Computed values

At the r2SCAN shifted to the HSE06 gap level, S6 Sc1 Y3 (Pnnm) shows a calculated E_onset − E_g of 0.57 eV, an absorption threshold for vertical transitions at α = 10 μm⁻¹ of 3.29 eV, a direct optical absorption coefficient α at λ = 589 nm of 1.7 per μm and a theoretical maximum power conversion efficiency of a 0.5 μm thick solar cell from direct absorption of 16.5 %.